First-principles data

Calculations on rhombohedral Ba2AgAu6Si in R-3m with r²SCAN yield a states at the Fermi level per eV per atom of its element (Ba 5d) of 0.60, a states at the Fermi level per eV per atom of its element (Ag 4d) of 0.066, a states at the Fermi level per eV per atom of its element (Au 5d) of 0.070 and a states at the Fermi level per eV per atom of its element (Si 3p) of 0.31. Calculations on tetragonal Ba13Hg2Te13 in I4/mmm with r²SCAN yield a net magnetic moment of 0.00 μB/atom. With Boltzmann equation in r2SCAN, we obtain for CuMg30AlO32 in P4/mmm a ratio of the best direction's lattice thermal conductivity to the worst's at 300 K by the Boltzmann equation in r2SCAN of 1.02, a lattice thermal conductivity in its worst direction at 300 K by the Boltzmann equation in r2SCAN of 20.10 W/(m K), a mean width of the phonons, as a share of their frequency, at 300 K by the Boltzmann equation in r2SCAN of 0.93 % and a mean lattice thermal conductivity in r2SCAN at 300 K of 20.3 W/(m K). Calculations on Sc2CuGa3 in Fmmm with r²SCAN yield a unscreened plasma energy of free electrons of 4.33 eV, a least unscreened plasma energy over polarisations of 3.90 eV, a lowest plasmon of 14.34 eV, a sunlight absorbed by an opaque piece of 46 %, a daylight through a 10 nm film of 32 % and a width of hyperbolic range of 0.00 eV. With r²SCAN, we obtain for monoclinic Eu2Mo3O10(SeO3)2·H2O in P21/m a spin polarisation of current of 99 %. With SevenNet-0 (machine-learned potential), we obtain for hexagonal NdCuPb in P63/mmc (remark: not the ground state) a volume of 24.7 Å³/atom. Calculations on tetragonal SrNi2Ge2(001) in I4/mmm (outermost layer half a plane of Sr, subsurface Ge) with r²SCAN yield a work function of 1.48 eV. With r²SCAN, we obtain for orthorhombic ZnRh3O6 in Cmmm an electrons per atom (filled shells, Zn 3d) of 9.9, a band centre from the Fermi level (filled shells, Zn 3d) of -5.71 eV, an electrons per atom (filled shells, Rh 4d) of 7.2, a band centre from the Fermi level (filled shells, Rh 4d) of -2.81 eV, an electrons per atom (filled shells, O 2p) of 4.9 and a band centre from the Fermi level (filled shells, O 2p) of -4.41 eV. Calculations on monoclinic Ca4AsCl5(401) in C2/m with r²SCAN (remark: may be polar) yield a surface energy of 0.35 J/m2. With r²SCAN, we obtain for tetragonal Co4PdGa5 in P4/mmm a shear modulus of 76.7 GPa, a Young's modulus of 201 GPa, a Poisson ratio of 0.31, a density of 9.37 g/cm³, a hydrostatic bulk modulus of 178 GPa and a universal anisotropy index of 0.61. With HSE, we obtain for germanium substituting for antimony (Ge_Sb) in tetragonal Nb2Ir2GaSb in I-42d a transition level above valence band (0/-1) of 0.00 eV and a transition level below conduction band (0/-1) of 0.97 eV. With r2SCAN+rVV10 shifted to the HSE06 gap, we obtain for CsRbNiH6 in P3m1 a refractive index at 589 nm (across c) of 1.89 and a refractive index at 589 nm (along c) of 1.84. Calculations on aluminum substituting for zinc (Al_Zn) in tetragonal RuCu3Zn4 in P4/mmm (site fraction 1/16) with OFR2 yield a density of states within about 0.4 eV of the Fermi level of 0.381 states/eV per atom. Calculations on tetragonal AgCrRh2 in P4/mmm with PET-OMat-S (machine-learned potential) yield a bulk modulus of 168 GPa. Calculations on thallium substituting for aluminum (Tl_Al) (next to 5 Al) in tetragonal BaRhAl6 in P4/mmm (site fraction 1/24) with BLYP yield a density of states within about 0.4 eV of the Fermi level of 0.378 states/eV per atom. Calculations on rhombohedral Pt3Ag5 in R-3m with r²SCAN (remark: metallic, and in good metals electrons carry most of the heat) yield an electronic thermal conductivity by Wiedemann Franz at 300 K of 130 W/(m K), a bulk over shear modulus of 3.39, a longitudinal sound speed of 3.94 km/s, a transverse sound speed of 1.81 km/s, a mean sound speed of 2.04 km/s, a Debye temperature of 240 K and a minimum lattice thermal conductivity of 0.65 W/(m K). With HSE12s, we obtain for tetragonal ZrIr2Ni in P4/mmm an elastic constant C13 of 196.6 GPa, an elastic constant C33 of 401.1 GPa, an elastic constant C44 of 161.4 GPa, a Poisson's ratio (Hill average) of 0.276, a longitudinal speed of sound in a polycrystal of 5.385 km/s and a transverse speed of sound in a polycrystal of 2.997 km/s. Calculations on trigonal TiNi3Al2 in P-3m1 with r²SCAN yield an interband ε2 (3 eV) of 14 and an interband ε2 (5 eV) of 9.0. With r2SCAN + spin-orbit coupling, we obtain for InAtBr in Cm a valence spin splitting of 390 meV, a valence spin splitting coefficient α of 0.84 eV Å and a conduction spin splitting of 59 meV. With r2SCAN with HSE06 band edges, we obtain for O vacancy in K4Er3ScO8 in R-3m (site 18h at 0.16 0.84 0.56) (remark: further charges may be stable) a zero phonon line (electron capture at charge +2) of 2.80 eV, a relaxation energy (electron capture at charge +2) of 0.95 eV, a mean phonon energy (electron capture at charge +2) of 48 meV, a lower bound on the Huang Rhys factor (electron capture at charge +2) of 19.8, a classical barrier to nonradiative capture (electron capture at charge +2) of 0.89 eV and an emission peak if radiative (electron capture at charge +2) of 1.85 eV. With r²SCAN, we obtain for cubic TiMnRhSi in F-43m an elastic constant (C11) of 434 GPa, an elastic constant (C12) of 143 GPa and an elastic constant (C44) of 126 GPa. Calculations on a tellurium antisite on the zinc site (Te_Zn) in orthorhombic ZnMoTeO6 in P21212 (growth conditions giving the lowest defect formation energy) with r2SCAN+rVV10 with HSE06 band edges (remark: further charges may be stable) yield a formation energy with Fermi level in mid gap of 0.71 eV. With HSE06 + spin-orbit coupling, we obtain for mobile holes (h⁺) in tetragonal TlInSe2 a Seebeck coefficient at 300 K (doping 1e+18 per cm³) of 413 μV/K, a Seebeck coefficient at 300 K (doping 1e+19 per cm³) of 221 μV/K and a Seebeck coefficient at 300 K (doping 1e+20 per cm³) of 70 μV/K. With HSE, we obtain for wolframite InNbO4 a static dielectric constant of 19.6.